First-principles data

With PBEsol, we obtain for Fe2PtNi (I4/mmm) a total spin moment of 6.39 μB/formula unit.
Calculations on CaInFeF6 (P312) with r2SCANh (remark: another spin order may be lower) yield a magnetic moment of 5.00 μB per formula unit.
With PBE+D3(BJ), we obtain for Ti₂Cl₃I₃ (Amm2) a net magnetic moment of 0.32 μB per formula unit.
Calculations on meisserite (Na₅UO₂(HSO₄)(SO₄)₃·H₂O) with r2SCAN+rVV10 yield a total magnetic moment of 0.00 μB/formula unit.
Calculations on Y₄VP₂Se (P2/m) with r2SCAN (remark: another spin order may be lower) yield a net moment per formula unit of 4.12 μB.
With r2SCAN, we obtain for Th₆Pd₁₆In₇ (Fm-3m) a total magnetic moment of 0.00 μB per formula unit.
With r2SCAN, we obtain for Hf₂CrN₃ (I4/mmm) (remark: another spin order may be lower) a magnetic moment of 2.87 μB per formula unit.
With r2SCAN, we obtain for AsF5 (P63/mmc) a total spin moment per formula unit of 0.00 μB.
Calculations on NaYCS (C2/m) with r2SCAN+rVV10 yield a magnetic moment of 0.00 μB/formula unit.
With WC, we obtain for HfZrTi2Mn2Ru2 (P-4m2) a total magnetic moment per formula unit of 0.50 Bohr magnetons.
With r2SCANh, we obtain for Zn8Al8BiAs7S8 (Cm) a total spin moment per formula unit of 0.00 μB.
With r2SCAN, we obtain for MnPd12Au8In3 (P3m1) (remark: the magnetic order is undecided) a magnetic moment of 4.74 μB/formula unit.
Calculations on Sr3GeO (Pnma) with HSEsol yield a total magnetic moment per formula unit of 0.00 Bohr magnetons.
With HSE06, we obtain for ilmenite-type lithium niobate a net magnetic moment of 0.00 μB/formula unit.
Calculations on Cu₂Co₂SnS₅ (C2) with r2SCAN yield a total magnetic moment of 0.00 μB per formula unit.
Calculations on CsRb₃Ni₂O₄ (Amm2) with r2SCAN (remark: another spin order may be lower) yield a net magnetic moment of 4.0 μB/formula unit.